Calculations on La₄SI₅ [C2/m] with r²SCAN+rVV10 yield a D(E_F) of 0.29 per eV per atom.
With DFT-r2SCAN, we obtain for MgSi [P1̄] a D(E_F) of 0.24 per eV per atom.
Calculations on V₂LiB₆ [P6/mmm] with DFT-r2SCAN yield a D(E_F) of 0.28 per eV per atom.
Calculations on CuIr₄Y₂Ge₃ [P4̄m2] with DFT-r2SCAN yield a D(E_F) of 0.51 per eV per atom.